Calculated properties

Formula & Space group & Method & Result \\
\hline
Ho$_{2}$ZnTiO$_{6}$ & P2$_{1}$/m, no. 11 & r2SCAN meta-GGA & unit cell volume (Z = 2) 225.0 Å³ \\
MnSiO$_{3}$ clinopyroxene & - & optB86b-vdW & volume of the conventional unit cell (Z = 8) 464.4 Å³ \\
Ba2BiAt & I41/amd & r2SCAN+rVV10 & unit cell volume (Z = 4) 749.4 Å³; volume per atom 46.84 Å³ \\
Ga$_{2}$S & P6$_{3}$/mmc, no. 194 & r2SCAN+rVV10 & volume of the conventional unit cell (Z = 2) 110.6 Å³ \\
MgCd$_{2}$STe$_{2}$ & P3m1, no. 156 & r2SCAN meta-GGA & cell volume (Z = 1) 187.6 Å³ \\
Sn$_{2}$Sb$_{3}$As$_{3}$ & Fmm2, no. 42 & BEEF-vdW & volume of the unit cell 913.3 Å³; number of atoms in the cell 32; volume per atom 28.54 Å³ \\
Si$_{6}$GeC$_{5}$ & C2, no. 5 & DFT (PBEsol) & cell volume (Z = 2) 286.5 Å³ \\
TaW3GeSi7 & Cm & DFT (PBE) & unit cell volume 339.4 Å³; number of atoms in the cell 24 \\